DFT results

Compound & Theory & Remark & Electron barrier [eV] & Hole barrier [eV] \\
\hline
tetragonal TaAs(101) deposited on cubic Li$_{3}$Sb(110), lattice match 3 & r²SCAN+rVV10 with HSE06 band edges & this method failed a lab check: a barrier's change between two metals on one substrate & 0.254 & 0.775 \\
rhombohedral Sb(0001) deposited on rhombohedral KHoS$_{2}$(10$\bar{1}$1) & r²SCAN+rVV10 with HSE06 band edges & this method failed a lab check: a barrier's change between two metals on one substrate; 4f levels left out & 1.51 & 1.67 \\